DFT results

DFT-HSE06 predicts that W5MoN6 [P3m1] has a cell volume V of 138.4 Å³ and a number of formula units Z of 1.
DFT-HSE06 gives SrMg2Pd [Cmcm] a conventional cell volume (16 atoms) of 410.0 Å³.
DFT-PBEsol predicts that TaZn3 [I4/mmm] has a conventional cell volume (16 atoms) of 234.5 Å³.
PET-OMat-S+D3(BJ) (machine-learned potential) gives tetragonal AgCuAl2S4 [I-42m] a cell volume (16 atoms) of 309.2 Å³ and a volume per atom of 19.32 Å³.
r2SCAN+U gives tetragonal Ba3Mn2O6 [I4/mmm] a unit cell volume (Z = 2) of 338.8 Å³ and a volume per atom of 15.40 Å³.
r2SCAN+rVV10 gives Gd5IrSb4 [I4/m] a volume of the unit cell (20 atoms) of 577.2 Å³.
MACE-MPA-0 (machine-learned potential) gives monoclinic CuHg2BSe4 [C2] a volume of the conventional unit cell (Z = 2) of 374.9 Å³.
DFT-PBEsol gives tetragonal ZrSn2 [I4/mcm] a unit-cell volume (Z = 4) of 304.2 Å³ and a volume per atom of 25.35 Å³.
DFT-r2SCAN gives orthorhombic ZrNb2Tc [Immm] a conventional cell volume of 143.3 Å³, a number of formula units Z of 2 and a volume per atom of 17.91 Å³.
DFT-r2SCAN predicts that rhombohedral Zr4AlN5 [R-3m] has a unit-cell volume (hexagonal axes) of 342.1 Å³ and a number of atoms in the cell of 30.
r2SCAN+D3(BJ) gives monoclinic ScSeF [C2/m] a cell volume V of 213.5 Å³ and a number of atoms in the cell of 12.
DFT-r2SCAN gives cubic Ba2SrWO6 [Fm-3m] a cell volume of 638.4 Å³ and a number of atoms in the cell of 40.